First-principles data

Task: estimate the PET-OMat-S (machine-learned potential) result for Lu2S2Te (P-3m1, No. 164).
Answer: volume 25.3 Å³ per atom

Task: estimate the r2SCAN result for LaMgPtAl (Amm2, No. 38).
Answer: volume 22.0 Å³ per atom

Task: estimate the r2SCAN result for Cs2KNpF6 (R-3m, No. 166).
Answer: volume 22.8 Å³ per atom

Q: What does r2SCAN+D3(BJ) give for GeGaBiSe (P3m1)?
A: The volume is 28.1 Å³ per atom.

Task: estimate the BLYP result for Co2HfSi2 (I4/mmm, No. 139) ((100) plane strained biaxially by -1.5%).
Answer: volume 13.7 Å³ per atom

Task: estimate the r2SCAN+rVV10 result for Y4PTe2Se (P2/m).
Answer: volume 26.0 Å³ per atom

Q: What does r2SCAN give for Sr4S3Se (Pm-3m, No. 221)?
A: The volume is 28.4 Å³ per atom.

Task: estimate the r2SCAN+rVV10 result for Li4PaNp3Te8 (R-3m, No. 166).
Answer: volume 29.4 Å³ per atom